With r2SCAN, we obtain for Mg7Ga [I4/mmm, No. 139] a Ga 4s PDOS per atom integrated over occupied states of 1.7, a Ga 4s-band center vs. EF (occupied states) of -6.11 eV, a Ga 4p PDOS per atom integrated over occupied states of 3.7 and a Ga 4p-band center vs. EF (occupied states) of -2.47 eV.
Calculations on CuAuF4 [I4/mcm] with r2SCAN yield a Cu 3d PDOS per atom integrated over occupied states of 9.5, a Cu 3d-band center vs. EF (occupied states) of -0.86 eV, an Au 5d PDOS per atom integrated over occupied states of 8.9, an Au 5d-band center vs. EF (occupied states) of -3.91 eV, a F 2p PDOS per atom integrated over occupied states of 5.6 and a F 2p-band center vs. EF (occupied states) of -5.20 eV.
Calculations on Y3PtZn3Si2 [P-62m] with r2SCAN yield a Si 3p PDOS per atom integrated over occupied states of 3.5 and a Si 3p-band center vs. EF (occupied states) of -2.47 eV.
With r2SCAN+rVV10, we obtain for CsPuSiS4 [P-1, No. 2] a S 3p PDOS per atom integrated over occupied states of 4.7 and an occupied S 3p band centre relative to the VBM of -2.88 eV.
With r2SCAN+rVV10, we obtain for CdGe5Br12 [C2/m] a Cd 4d PDOS per atom integrated over occupied states of 10, an occupied Cd 4d band centre relative to the VBM of -7.95 eV, a Ge 4s PDOS per atom integrated over occupied states of 2.0, an occupied Ge 4s band centre relative to the VBM of -6.06 eV, a Ge 4p PDOS per atom integrated over occupied states of 1.6 and a Br 4p PDOS per atom integrated over occupied states of 5.3.
Calculations on Sn4AsTe7 [P-3m1, No. 164] with r2SCAN+rVV10 yield an As 4p PDOS per atom integrated over occupied states of 3.0, an As 4p-band center vs. EF (occupied states) of -3.88 eV, a Te 5s PDOS per atom integrated over occupied states of 1.8, a Te 5s-band center vs. EF (occupied states) of -11.17 eV, a Te 5p PDOS per atom integrated over occupied states of 4.2 and a Te 5p-band center vs. EF (occupied states) of -2.72 eV.
Calculations on CuGe13Si17P [Pm, No. 6] with r2SCAN yield a Si 3p PDOS per atom integrated over occupied states of 2.7, a Si 3p-band center vs. EF (occupied states) of -4.27 eV, a P 3p PDOS per atom integrated over occupied states of 3.9 and a P 3p-band center vs. EF (occupied states) of -3.71 eV.
With r2SCAN, we obtain for Mg16Al12Sb [Cm, No. 8] an Al 3p PDOS per atom integrated over occupied states of 3.0, an Al 3p-band center vs. EF (occupied states) of -3.29 eV, a Sb 5s PDOS per atom integrated over occupied states of 1.8, a Sb 5s-band center vs. EF (occupied states) of -9.57 eV, a Sb 5p PDOS per atom integrated over occupied states of 4.0 and a Sb 5p-band center vs. EF (occupied states) of -3.79 eV.
Calculations on La4Pt3Ga16 [P4/mmm, No. 123] with r2SCAN yield a La 5d PDOS per atom integrated over occupied states of 2.4, a La 5d-band center vs. EF (occupied states) of -3.00 eV, a La 4f PDOS per atom integrated over occupied states of 0.2, a La 4f-band center vs. EF (occupied states) of -1.59 eV, a Pt 5d PDOS per atom integrated over occupied states of 8.9 and a Pt 5d-band center vs. EF (occupied states) of -4.22 eV.
With r2SCAN, we obtain for Y2Cu2Ga [Immm, No. 71] an Y 4d PDOS per atom integrated over occupied states of 2.1, an Y 4d-band center vs. EF (occupied states) of -2.06 eV, a Cu 3d PDOS per atom integrated over occupied states of 9.7, a Cu 3d-band center vs. EF (occupied states) of -3.46 eV, a Ga 4s PDOS per atom integrated over occupied states of 1.2 and a Ga 4s-band center vs. EF (occupied states) of -6.70 eV.
Calculations on Co5Ga4Al [P4/mmm, No. 123] with r2SCAN yield an Al 3p PDOS per atom integrated over occupied states of 2.3 and an Al 3p-band center vs. EF (occupied states) of -4.39 eV.
Calculations on LaBi7Ti6O24 [P1, No. 1] with r2SCAN yield a La 5d PDOS per atom integrated over occupied states of 1.1, an occupied La 5d band centre relative to the VBM of -2.97 eV, a La 4f PDOS per atom integrated over occupied states of 0.2, an occupied La 4f band centre relative to the VBM of -1.90 eV, a Bi 6s PDOS per atom integrated over occupied states of 1.8 and an occupied Bi 6s band centre relative to the VBM of -8.10 eV.